Calculated properties

Crystal; Symmetry; Method; Remark; Mixing energy relative to Ga2Se3 and Ga2Te3 in the C2/m structure [meV per atom]
Ga2Te2Se; Cm, monoclinic; r2SCAN+D3(BJ); doubtful: the cell and its end members may not have kept one structure; 23.60